α-quartz GeO2 in No. 154
functional: MACE-MPA-0 (machine-learned potential)
cell volume (9 atoms): 129.3 Å³

Y5SbBi4 in No. 87
functional: MACE-MPA-0 (machine-learned potential)
cell volume: 632.1 Å³
number of atoms in the cell: 20

Zn3Cu2PtHf3 in No. 189
functional: DFT-r2SCAN
cell volume (9 atoms): 145.8 Å³

CGeSi4 in No. 156
functional: DFT-r2SCAN
cell volume: 102.7 Å³
number of atoms in the cell: 6

Sc2Te3O9 in No. 14
functional: DFT-r2SCAN
cell volume: 849.5 Å³
number of atoms in the cell: 56

TiMn3O6 in No. 146
functional: r2SCAN+rVV10
cell volume (hexagonal axes): 308.1 Å³
number of formula units Z: 3

PtPdCr6N2 in No. 225
functional: MS-B86bl
cell volume (40 atoms): 442.0 Å³

WMn4O5 in No. 87
functional: r2SCAN+U
cell volume (20 atoms): 221.2 Å³

PbNa4O4 in No. 63
functional: DFT-r2SCAN
cell volume (Z = 4): 560.2 Å³

GeCl3F in No. 36
functional: r2SCAN+rVV10
cell volume: 531.4 Å³
number of formula units Z: 4

Al2ZnP2S in No. 156
functional: DFT-r2SCAN
cell volume: 121.4 Å³
number of atoms in the cell: 6

Cr6Ti2NaO13 in No. 148
functional: PBE+U
cell volume (hexagonal axes, Z = 3): 752.4 Å³

Zr2ScN3 in No. 71
functional: DFT-PBEsol
cell volume (Z = 2): 138.7 Å³

HoAs2O4I in P4/mmm
functional: MACE-MPA-0 (machine-learned potential)
cell volume: 120.6 Å³
number of formula units Z: 1

rock-salt NbC
functional: DFT-r2SCAN
cell volume (8 atoms): 89.99 Å³

FeSrGe2 in No. 11
functional: DFT-r2SCAN
cell volume (Z = 2): 167.3 Å³